Calculated properties

Formula; Space group; Functional; Result
tetragonal ZnCdSr4; P4/mmm; r²SCAN; "cell volume 233.7 Å³; number of formula units Z 1"
orthorhombic Cu11Y3; Immm; r2SCAN+rVV10; "cell volume V 427.0 Å³; number of formula units Z 2; volume per atom 15.25 Å³"
Fr2Li3Br5; C2/m; SOGGA; "volume of the conventional unit cell 614.6 Å³; number of atoms in the cell 20"
Hf4NiSn; P4/mcc; GGA-PBEsol; "unit cell volume 235.9 Å³; number of formula units Z 2"